NaBaAgVSe4 [I-4] / SevenNet-0 (machine-learned potential) / conventional cell volume: 458.6 Å³ / number of atoms in the cell: 16
TaFe2Ga [Fm-3m] / MACE-MPA-0 (machine-learned potential) / conventional cell volume (Z = 4): 211.1 Å³
ULi2ON2 [P4/mmm] / r2SCAN meta-GGA / conventional cell volume (Z = 1): 79.68 Å³
PbNb7 [I4/mmm] / AM05 / conventional cell volume (16 atoms): 290.8 Å³
Co2CuScC [P4/mmm] / HSE06 hybrid DFT (remark: doubtful: the cells may be in different spin or electronic states, so their differences needn't come from the stated change) / conventional cell volume (Z = 1): 56.51 Å³
ordered In0.5Ga0.5As [Cm] / MACE-MPA-0+D3(BJ) (machine-learned potential) / conventional cell volume: 206.9 Å³ / number of atoms in the cell: 8
ordered Mg0.5Zn0.5O [P3m1] / LAK / conventional cell volume (4 atoms): 48.35 Å³
Hf3GaB3Bi2 [P321] / GGA-PBEsol / conventional cell volume: 311.8 Å³ / number of formula units Z: 2
Zr2N2Te [Immm] / HSE06 hybrid DFT / conventional cell volume: 194.4 Å³ / number of atoms in the cell: 10
alpha-ZrBaF6 / r2SCAN meta-GGA / conventional cell volume (Z = 4): 454.1 Å³
WRuCo [P63/mmc] / r2SCAN-L / conventional cell volume (6 atoms): 79.69 Å³
Ge2Bi2Te5 [Cm] / GGA-PBEsol / conventional cell volume (18 atoms): 563.7 Å³ / volume per atom: 31.32 Å³
Pb2SnIr3 [R32] / AM05 / conventional cell volume (hexagonal axes, 36 atoms): 725.5 Å³ / volume per atom: 20.15 Å³
Co3Ti3Ge2Si [P-6] / GGA-PBEsol / conventional cell volume: 117.8 Å³ / number of atoms in the cell: 9
GaFe3Si2 [P6/mmm] / r2SCAN meta-GGA / conventional cell volume (Z = 1): 81.00 Å³
Ta4Ba5O15 [P-3m1] / HSE06 hybrid DFT / conventional cell volume: 344.4 Å³ / number of formula units Z: 1
Au4AgCu [Cmmm] / r2SCAN meta-GGA / conventional cell volume (Z = 2): 200.8 Å³ / volume per atom: 16.73 Å³
MgSb4Te7 [P-3m1] / rev-vdW-DF2 / conventional cell volume (12 atoms): 381.0 Å³
NbHf2TiC2 [Pm] / MACE-MPA-0 (machine-learned potential) / conventional cell volume: 90.34 Å³ / number of formula units Z: 1
In2SbTe2 [C2/m] / r2SCAN+rVV10 / conventional cell volume (Z = 4): 732.2 Å³
Ru2Lu2GeSi [Pmn21] / GGA-PBE / conventional cell volume: 212.9 Å³ / number of formula units Z: 2
InSi2SbO8 [I-4m2] / vdW-DF-C09 / conventional cell volume: 265.7 Å³ / number of formula units Z: 2 / volume per atom: 11.07 Å³
LiBaAl3N4 [P-1] / r2SCAN meta-GGA / conventional cell volume: 434.9 Å³ / number of atoms in the cell: 36
Al4ZnAs4Se [R3m] / r2SCAN+rVV10 / conventional cell volume (hexagonal axes, Z = 3): 680.1 Å³
MgSc2YN [P4/mmm] / r2SCAN meta-GGA / conventional cell volume: 99.85 Å³ / number of atoms in the cell: 5
CrTaC2 [P-6m2] / GGA-PBE / conventional cell volume (4 atoms): 46.84 Å³
VNbN2 [Pmm2] / MACE-MPA-0 (machine-learned potential) / conventional cell volume (Z = 1): 39.82 Å³
ordered In2CS0.5Se0.5 [I-4] / HSE06 hybrid DFT / conventional cell volume: 340.5 Å³ / number of atoms in the cell: 16
CoY3O6 [Cmc21] / r2SCANh / conventional cell volume: 527.2 Å³ / number of atoms in the cell: 40 / volume per atom: 13.18 Å³
Hg2LaMg [Fm-3m] / GGA-PBE / conventional cell volume: 412.7 Å³ / number of atoms in the cell: 16
Cs2TeO2F4 [I4/mmm] / SevenNet-0 (machine-learned potential) / conventional cell volume (18 atoms): 418.1 Å³
As2OS2 [P4/nmm] / HSE06+D3 / conventional cell volume (Z = 2): 158.9 Å³ / volume per atom: 15.89 Å³